Co3 P2 in P-4m2 by DFT (r2SCAN) -> energy above hull 76 meV/atom, cohesive energy 4.59 eV/atom, states at Fermi level 0.66 per eV per atom, unenhanced Sommerfeld coefficient 7.80 mJ/(mol K²), density 7.05 g/cm³
Co1 La1 Y2 in Cmcm by DFT (r2SCAN) -> energy above hull 61 meV/atom, cohesive energy 4.22 eV/atom, states at Fermi level 1.02 per eV per atom, unenhanced Sommerfeld coefficient 9.56 mJ/(mol K²), density 5.62 g/cm³
C1 P1 Y2 in P1 by DFT (r2SCAN) -> energy above hull 74 meV/atom, cohesive energy 5.90 eV/atom, states at Fermi level 0.19 per eV per atom, unenhanced Sommerfeld coefficient 1.76 mJ/(mol K²), density 4.83 g/cm³
Al1 Ta1 V2 in P4/mmm by DFT (r2SCAN) -> energy above hull 69 meV/atom, cohesive energy 5.48 eV/atom, states at Fermi level 0.25 per eV per atom, unenhanced Sommerfeld coefficient 2.32 mJ/(mol K²), density 8.31 g/cm³, formation energy with spin-orbit coupling -0.253 eV/atom
Au3 Ge4 La2 Ni1 in P-4m2 by DFT (r2SCAN) -> energy above hull 63 meV/atom, cohesive energy 4.45 eV/atom, states at Fermi level 0.45 per eV per atom, unenhanced Sommerfeld coefficient 10.6 mJ/(mol K²), density 10.01 g/cm³, formation energy with spin-orbit coupling -0.642 eV/atom
Cs1 Mn1 S4 U1 in P21/m by r2SCAN+rVV10 -> energy above hull 51 meV/atom, cohesive energy 4.66 eV/atom, states at Fermi level 0.33 per eV per atom, unenhanced Sommerfeld coefficient 5.53 mJ/(mol K²), density 5.01 g/cm³, formation energy with spin-orbit coupling -1.440 eV/atom
antiperovskite Mn3CuN in Pm-3m by DFT (r2SCAN) -> energy above hull 0.0 meV/atom, cohesive energy 4.00 eV/atom, states at Fermi level 0.29 per eV per atom, unenhanced Sommerfeld coefficient 3.40 mJ/(mol K²), density 6.60 g/cm³
Li2 Np1 S4 Sc1 in P2/m by DFT (r2SCAN) -> energy above hull 42 meV/atom, cohesive energy 4.85 eV/atom, states at Fermi level 0.03 per eV per atom, unenhanced Sommerfeld coefficient 0.48 mJ/(mol K²), density 4.44 g/cm³, formation energy with spin-orbit coupling -1.916 eV/atom
Ag6 In5 La3 in Immm by DFT (r2SCAN) -> energy above hull 1 meV/atom, cohesive energy 3.35 eV/atom, states at Fermi level 0.65 per eV per atom, unenhanced Sommerfeld coefficient 21.4 mJ/(mol K²), density 8.16 g/cm³
Mo2 V1 W3 in Cmmm by DFT (r2SCAN) -> energy above hull 19 meV/atom, cohesive energy 6.70 eV/atom, states at Fermi level 0.45 per eV per atom, unenhanced Sommerfeld coefficient 6.42 mJ/(mol K²), density 14.29 g/cm³, formation energy with spin-orbit coupling -0.052 eV/atom
CsCe2NiS5 in Immm by DFT (r2SCAN) -> energy above hull 41 meV/atom, cohesive energy 4.85 eV/atom, states at Fermi level 0.85 per eV per atom, unenhanced Sommerfeld coefficient 18.00 mJ/(mol K²), density 4.80 g/cm³
Mg1 P1 Zr1 in P4/nmm by DFT (r2SCAN) -> energy above hull 219 meV/atom, cohesive energy 4.41 eV/atom, states at Fermi level 0.17 per eV per atom, unenhanced Sommerfeld coefficient 1.20 mJ/(mol K²), density 4.25 g/cm³